First-principles data

crystal & symmetry & method & remark & result \\
\hline
InLu$_3$N$_4$ & #221 & r2SCAN meta-GGA & - & magnetic moment 0.00 μB/formula unit \\
Ba2Sc2O5 & Cmmm & r2SCAN meta-GGA & - & net moment 0.00 μB/formula unit \\
KMgAs & P4/nmm & HSE06 hybrid DFT & - & M$_{tot}$ 0.00 μB per formula unit \\
LiIrAs2 & Pnnm & r2SCAN meta-GGA & - & total magnetic moment per formula unit 0.00 μB \\
VLiNaF$_6$ & #149 & DFT (PBEsol) & another spin order may be lower & net moment 1.00 μB/formula unit \\
Ta2NbB3S2 & P3m1 & r2SCAN+rVV10 & - & magnetic moment per formula unit 0.00 μB \\
BeMnTi & #63 & r2SCAN+rVV10 & - & total spin moment 0.00 μB/formula unit \\
Cr$_8$NiMg$_3$O$_{16}$ & #8 & PBE+U & another spin order may be lower & magnetic moment per formula unit 1.99 μB \\
VTiO$_4$ & #31 & DFT (PBE) & - & magnetic moment per formula unit 1.00 μB \\
SnVS$_4$ & #12 & DFT (PBE) & another spin order may be lower & magnetic moment per formula unit 0.84 μB \\
CdTi & #123 & r2SCAN meta-GGA & - & net magnetic moment 1.23 μB per formula unit \\
MnSrCs$_2$I$_2$Br$_4$ & #139 & LAK & another spin order may be lower & magnetic moment per formula unit 5.0 μB \\
francium chromium vanadium oxide FrCrV2O7 & P2/c, #13 & r2SCAN+U & - & total magnetic moment per formula unit 3.00 μB \\
CoPt$_2$Fe & #47 & r2SCAN meta-GGA & another spin order may be lower & magnetic moment per formula unit 6.09 μB \\
CoP$_3$O$_9$ & #2 & r2SCAN+U & - & total magnetic moment 0.00 μB per formula unit \\
Ag$_2$BaO$_2$ & #141 & HSEsol & - & magnetic moment 0.00 μB per formula unit \\
Pt$_5$Zr$_2$Sc$_2$U & #63 & r2SCAN meta-GGA & - & magnetic moment 0.00 μB/formula unit \\
ZrY$_4$Si & #12 & r2SCAN meta-GGA & - & net moment 0.2 μB/formula unit \\
antiperovskite CuMn$_3$N & #221 & DFT (PBE) & - & net moment 0.00 μB/formula unit \\
Ce3ReN6 & Cmc21 & r2SCAN meta-GGA & - & magnetic moment per formula unit 1.0 μB \\
PdBa$_2$Ge$_3$ & #69 & r2SCAN meta-GGA & - & net magnetic moment 0.00 μB/formula unit \\
Zn$_2$CuAs$_2$O$_8$ & #2 & r2SCAN meta-GGA & other calculations of this phase find no net moment & net magnetic moment 1.00 μB/formula unit \\
Pt$_2$H & #187 & r2SCAN+rVV10 & - & total magnetic moment per formula unit 0.00 μB \\
Bi$_2$SmO$_4$Cl & #123 & PBEsol+D3(BJ)+U & doubtful: the cell isn't fully relaxed; other calculations of this phase find no net moment & magnetic moment 5.00 μB per formula unit \\
Mn$_2$TeS & #31 & r2SCAN+rVV10 & - & total magnetic moment 0.00 μB per formula unit \\
orthorhombic BeSiN$_2$ & #33 & r2SCAN+rVV10 & - & magnetic moment per formula unit 0.00 μB \\
ZnGdSbO & #129 & r2SCAN meta-GGA & - & total magnetic moment 0.00 μB/formula unit \\
MnRbSe$_2$ & #15 & HSE06 hybrid DFT & - & total magnetic moment per formula unit 0.00 μB \\
CrBiI$_6$ & #5 & AM05+U+SOC & - & magnetic moment 3.03 μB per formula unit \\
PdNi$_7$ & #225 & r2SCAN meta-GGA & - & magnetic moment 5.64 μB/formula unit \\
IrRuCa$_2$O$_6$ & #12 & vdW-DF-cx & - & total magnetic moment 0.39 μB per formula unit \\
ZnGdAsO & #166 & HSE06 hybrid DFT & another spin order may be lower & M$_{tot}$ 7.0 μB per formula unit \\